Computed values

Calculations on Ti2Rh4SiGe (Cmmm) with PBEsol yield a unit cell volume of 218.3 Å³ and a number of formula units Z of 2.
Calculations on Sc2Ga2AlN5 (R3m) with optB88-vdW yield a unit cell volume (hexagonal axes, 30 atoms) of 304.4 Å³.
With r²SCAN, we obtain for Hg3CdIn2O4(BO3)2 (Pbam) a unit cell volume of 465.8 Å³ and a number of formula units Z of 2.
With r²SCAN, we obtain for Eu2Ir2O7 (Fd-3m) a unit cell volume of 1091 Å³, a number of formula units Z of 8 and a volume per atom of 12.40 Å³.